DFT results

crystal  theory  work of separation [J m-2]  shortest film–substrate distance [angstrom]  contact potential [eV]
trigonal HfTe2(0001) covered by ζ-Fe2N-type V2C(010)  r²SCAN+rVV10  1.34  2.66  -1.13